Computed values

orthorhombic GaN3Sc2 (Immm) / PET-OMat-S+D3(BJ) (machine-learned potential) / unit cell volume 129.0 Å³ / number of formula units Z 2
trigonal Br6HfLi2 (P-31m) / HSE06+D3 / volume of the unit cell (9 atoms) 248.2 Å³
tetragonal CsKRb2S2 (P-4m2) / PET-OMat-S+D3(BJ) (machine-learned potential) / conventional cell volume 230.9 Å³ / number of formula units Z 1 / volume per atom 38.48 Å³
orthorhombic BrOSc (Pmmn) / rev-vdW-DF2 / cell volume 122.0 Å³ / number of formula units Z 2
tetragonal CGe4Si4Sn (I-4m2) / GFN1-xTB (tight binding) / cell volume V (20 atoms) 417.9 Å³
trigonal CaP2Zn2 (P-3m1) / r2SCAN+D4 / unit cell volume 93.95 Å³ / number of atoms in the cell 5 / volume per atom 18.79 Å³
trigonal Pb2SeTe (P3m1) / LAK / volume of the unit cell 172.0 Å³ / number of formula units Z 1 / volume per atom 43.00 Å³
cubic AlFeHfRh (F-43m) / SevenNet-l3i5 (machine-learned potential) / volume of the conventional unit cell (16 atoms) 233.6 Å³
tetragonal Ag3CuTi4Zr4 (I4mm) / hybrid DFT (HSE06) / unit cell volume (Z = 2) 450.1 Å³
SnGe2S3 (P4/mmm) / DFT (r2SCAN) / cell volume (Z = 2) 256.6 Å³
monoclinic CsH4N2Rb (Pm) / DFT-PBEsol / unit cell volume 128.3 Å³ / number of atoms in the cell 8 / volume per atom 16.04 Å³
cubic F4InRu (P-43m) / DFT-PBEsol / cell volume (Z = 1) 117.3 Å³ / volume per atom 19.54 Å³
triclinic RbS2Se (P1) / DFT (r2SCAN) (remark: doubtful: it relaxed to a cell whose proportions differ from the given one's by over 8%) / cell volume V 254.4 Å³ / number of atoms in the cell 8
monoclinic F9PdPt2 (C2) / DFT (r2SCAN) / unit cell volume (24 atoms) 329.5 Å³ / volume per atom 13.73 Å³
tetragonal FeRuSnZr (P4/nmm) / DFT (r2SCAN) / unit-cell volume (Z = 2) 126.5 Å³
tetragonal O12RaSr3Ti4 (I4mm) / r2SCANh / unit-cell volume (Z = 2) 490.8 Å³ / volume per atom 12.27 Å³
hexagonal ClFeN3O3 (P63mc) / r2SCAN+U+rVV10 / conventional cell volume 263.0 Å³ / number of formula units Z 2 / volume per atom 16.44 Å³
antiperovskite CFe3Zn / SevenNet-l3i5 (machine-learned potential) / unit cell volume 53.75 Å³ / number of formula units Z 1
orthorhombic Cd7SeTe7Zn (Pmm2) / hybrid DFT (HSE06) / unit cell volume (16 atoms) 539.6 Å³ / volume per atom 33.72 Å³
monoclinic Cl3Ga (C2/m) / optB88-vdW / unit cell volume 459.0 Å³ / number of atoms in the cell 16 / volume per atom 28.69 Å³
tetragonal O6RuSr2Ti (I4/m) / MACE-MPA-0 (machine-learned potential) / conventional cell volume 249.4 Å³ / number of formula units Z 2
tetragonal Cd2Te5Zn3 (I-4m2) / DFT (r2SCAN) / volume of the conventional unit cell 622.8 Å³ / number of atoms in the cell 20
trigonal Cu2SSe (P3m1) / DFT-PBEsol / volume of the conventional unit cell 214.2 Å³ / number of formula units Z 3
orthorhombic AlCuGa (Fmmm) / PET-MAD-S 1.6 (machine-learned potential) / unit cell volume (24 atoms) 352.5 Å³